DFT results

Task: estimate the r²SCAN result for Sr3In2O5Te in P4/mmm.
Answer: bulk modulus 86 GPa

Q: What does r²SCAN give for Sc5Cu2Ga5 in C2/m?
A: The wavelength (dip in reflectance) is 670 nm and the reflectance (dip in reflectance) is 51 %.

Q: What does r2SCAN with HSE06 band edges give for nitrogen on the oxygen site in Tm4O4(BO3)Cl in P21/c (Wyck. 4e, frac. coords [0.27, 0.11, 0.96])?
A: The emission width at 300 K (electron capture at charge 0) is 0.73 eV.

Task: estimate the r2SCAN+SOC result for holes in SrCaAs2O7 in P-1 (remark: The holes are so heavy that they may hop rather than move in bands, which the calculation assumes).
Answer: Seebeck coefficient at 900 K (doping 1e+18 per cm³) 856 μV/K, Seebeck coefficient at 900 K (doping 1e+19 per cm³) 657 μV/K, Seebeck coefficient at 900 K (doping 1e+20 per cm³) 459 μV/K and Seebeck coefficient at 900 K (doping 1e+21 per cm³) 262 μV/K

Q: What does GGA-PBEsol give for MnCo3 in P63/mmc?
A: The shear modulus is 134 GPa and the Young's modulus is 335 GPa.

Q: What does r²SCAN give for Ti2Mn3Fe in R-3m?
A: The field gradient Vzz (Ti) is -0.80 ×10²¹ V/m², the field gradient's asymmetry (Ti) is 0.00, the quadrupole coupling size (Ti) is 4.79 MHz, the highest NQR line (Ti) is 1.03 MHz, the field gradient Vzz (Mn) is -3.22 ×10²¹ V/m² and the field gradient's asymmetry (Mn) is 0.12.

Q: What does r²SCAN give for Rb3Ba2RuO6 in C2/m?
A: The electron effective mass is 7.90 m_e.

Task: estimate the r²SCAN result for Ni4SnAs3 in P-6m2.
Answer: formation energy -0.26 eV/atom

Task: estimate the r²SCAN result for HfZrC in C2/m.
Answer: shear modulus 47.4 GPa, Young's modulus 127 GPa, Poisson ratio 0.34, density 9.19 g/cm³, hydrostatic bulk modulus 133 GPa and universal anisotropy index 24

Q: What does r2SCAN+U give for SrCaCoF7 in Pnma (calculated at 300 K)?
A: The lattice thermal conductivity is 1.2 W/(m K), the isotopically pure lattice thermal conductivity is 1.2 W/(m K), the lattice thermal conductivity in 100 nm grains is 1.1 W/(m K), the lattice thermal diffusivity is 0.46 mm²/s, the isochoric heat capacity is 2.51 MJ/(m³ K) and the heat capacity weighted anharmonic linewidth percent of frequency is 7.3.

Q: What does r²SCAN give for HfSn3O8 in P2 (pressure: 3 GPa)?
A: The lattice constant a is 4.778 Å, the lattice constant b is 5.700 Å, the lattice constant c is 5.204 Å, the density is 7.764 g/cm³, the mean distance to the nearest neighbour is 2.025 Å and the shortest distance from Sn to its first shell of neighbours is 2.015 Å.

Q: What does r²SCAN give for a-Ti–Zr–W (39 at.% Ti, 32 at.% Zr and 29 at.% W) (remark: a learned potential made the glass; some cells are partly ordered; this method failed its lab check)?
A: The total thermal conductivity (600 K) is 10.6 W/(m K).